First-principles data

Formula & Space group & System & Functional & Result \\
\hline
Rb2Cu3NpF12 & C2 & - & r2SCAN+rVV10 & electron mass (along a) 3.8 m_e; electron mass (along b) 4.8 m_e \\
Y3Ag2Zn4 & C2/m & - & r2SCAN meta-GGA & states at the Fermi level 0.70 per eV per atom \\
Gd3Sn7 & Cmmm & - & r2SCAN meta-GGA & bulk modulus 62 GPa \\
CaMo2O4 & Pmmn & - & r2SCAN+U & net moment 0.00 μB/atom \\
LaRu2SiAs & I4mm & at 2 GPa & rev-vdW-DF2 & density of states within about 0.2 eV of the Fermi level 0.430 states/eV per atom \\
Mg2Te3O8 & C2/c & evaluated at temperature T = 300 K & r2SCAN meta-GGA & cubic forces at classical thermal displacements percent of harmonic 15; four phonon percent of heat carrying phonons scattering 7; tunnelling percent of conductivity 13 \\
HfTa2Hg & P4/nmm & - & r2SCAN meta-GGA & density 15.62 g/cm³; energy above competing phases 59 meV/atom; cohesive energy 5.69 eV/atom; states at Fermi level 0.96 per eV per atom \\
Ir6Zn3Al2Ga & Cmmm & - & HSE06 hybrid DFT & density of states within about 0.4 eV of the Fermi level 0.182 states/eV per atom \\
AgNiAlF6 & P-31c & - & r2SCAN+U & rms displacement at 298 K (Ag, c) 0.104 Å; rms displacement at 298 K (Ag, perpendicular to c) 0.130 Å; rms displacement at 298 K (Ni, c) 0.123 Å; rms displacement at 298 K (Ni, perpendicular to c) 0.089 Å; rms displacement at 298 K (Al, c) 0.118 Å; rms displacement at 298 K (Al, perpendicular to c) 0.090 Å \\
Cd7S2SeTe4 & R3m & - & SevenNet-l3i5 (machine-learned potential) & lowest optical phonon at the zone centre (negative if imaginary) -47.72 cm⁻¹ \\
CrVO4-type InPO4 & Cmcm & - & r2SCAN meta-GGA & calculated least direct gap 3.56 eV \\
LaCrO3 & Pm-3m & - & r2SCAN+U shifted to the HSE06 gap & onset of direct absorption at 10 per μm 4.79 eV; direct absorption at 589 nm 0.00 per μm; efficiency of an ideal solar cell 0.5 μm thick by direct absorption 0.0 % \\
beta-CoAl & - & (111) slab, outermost layer a half layer of Co, subsurface Al & r2SCAN meta-GGA & work function 4.43 eV \\
RbMgVI6 & C2 & - & r2SCAN+U+rVV10 & field gradient Vzz (Rb) -2.10 ×10²¹ V/m²; field gradient's asymmetry (Rb) 0.09; quadrupole coupling size (Rb) 6.79 MHz; highest NQR line (Rb) 3.40 MHz; field gradient Vzz (Mg) 0.186 ×10²¹ V/m²; field gradient's asymmetry (Mg) 0.15 \\
Tl2NbBr6 & P21/c & - & HSE06 hybrid DFT & sizes of the largest moments within atomic spheres (Nb) 0.69 μB \\
Hf2Co7 & Fmmm & - & r2SCAN meta-GGA & electrons per atom (filled shells, Hf 5d) 3.3; band centre from the Fermi level (filled shells, Hf 5d) -2.84 eV; electrons per atom (filled shells, Co 3d) 7.8; band centre from the Fermi level (filled shells, Co 3d) -2.70 eV \\